Computed values

## BaNb6O7 (space group Cmmm)
DFT-r2SCAN results
total magnetic moment per formula unit: 0.00 μB

## TaTi3C (space group C2/m, monoclinic)
DFT-r2SCAN results
total magnetic moment per formula unit: 0.00 μB

## AgRu (space group P-6m2, hexagonal)
DFT-r2SCAN results
remark: doubtful; another spin order may be lower
total magnetic moment per formula unit: 1.46 μB

## FeCoSeS3 (space group Pm, monoclinic)
DFT-r2SCAN results
total magnetic moment per formula unit: 1.00 μB

## CuZrGeSi (space group P4/nmm, tetragonal)
DFT-r2SCAN results
total magnetic moment per formula unit: 0.00 μB

## MgCaSi (space group F-43m, cubic)
DFT-r2SCAN results
total magnetic moment per formula unit: 0.00 μB

## PdAgCs2Cl5 (space group P4/mmm, tetragonal)
DFT-r2SCAN results
total magnetic moment per formula unit: 0.00 μB

## Ca2VNi2 (space group C2/m)
DFT (LDA) results
total magnetic moment per formula unit: 0.00 μB

## Mn3TaHf2 (space group R-3m, rhombohedral)
vdW-DF-C09 results
remark: another spin order may be lower
total magnetic moment per formula unit: 2.44 μB

## SnPdTi (space group P63mc, hexagonal)
DFT-r2SCAN results
total magnetic moment per formula unit: 0.00 μB

## Al6Th2Tb (space group C2/m, monoclinic)
DFT-r2SCAN results
remark: 4f moments left out
total magnetic moment per formula unit: 0.00 μB

## V5KSe8 (space group C2/m, monoclinic)
DFT-PBEsol results
total magnetic moment per formula unit: 0.00 μB

## 2H-GaAgO2
DFT-r2SCAN results
total magnetic moment per formula unit: 0.00 μB

## Hf15PdO32 (space group P1, triclinic)
DFT-r2SCAN results
total magnetic moment per formula unit: 0.00 μB

## Cs4Br3Cl9 (space group Pm, monoclinic)
r2SCAN+rVV10 results
total magnetic moment per formula unit: 0.00 μB

## NbKO2 (space group P-6m2, hexagonal)
DFT-r2SCAN results
total magnetic moment per formula unit: 0.00 μB